With vdW-DF-cx, we obtain for PbLaO2(NO3) [Cm] a cell volume V of 241.1 Å³ and a number of atoms in the cell of 16.
With GGA-PBEsol, we obtain for NaLaS2 [I41/amd] a cell volume V (16 atoms) of 396.2 Å³.